* KSeO4 [P-1, no. 2]: HSE06+BSE Eb^exc of the direct-exciton ground state 3.519 eV, optical gap (lowest bright exciton) 4.275 eV
* Rb2PaNpSe4 [P2/m, no. 10]: r2SCAN+rVV10 average atomic basin volume of rubidium from Bader analysis 28.1 Å^3, average atomic basin volume of protactinium from Bader analysis 22.7 Å^3, average atomic basin volume of neptunium from Bader analysis 22.8 Å^3, average atomic basin volume of selenium from Bader analysis 36.8 Å^3
* SrNi2In2, film with its surfaces parallel to the (001) planes, about 10 Å thick, orientation given in the ordered crystal's axes, with thallium in place of the outermost indium: PBEsol (remark: doubtful) average DOS within approximately ±0.2 eV of the Fermi level 0.698 states/eV per atom
* Ca3Lu4O9 [R3, no. 146]: r2SCAN incompressibility 134 GPa
* LaY2Sb3 [Immm]: r2SCAN+rVV10 real relative permittivity (n² − k²) at 633 nm 9.1, imaginary dielectric function ε2(633 nm) 11
* Sc7HfZr4 [P2/m, no. 10]: r2SCAN volume 23.5 Å³/atom
* Sc3MnB7 [Cmcm, no. 63]: r2SCAN NN B–B separation 1.73 Å, nearest-neighbour bond length d(Mn–B) 2.19 Å, nearest-neighbour bond length d(Sc–B) 2.47 Å
* Sr4MgFe3O12 [Im-3m]: HSE06 highest Fe on-site moment magnitude within atom-centered spheres 3.03 μB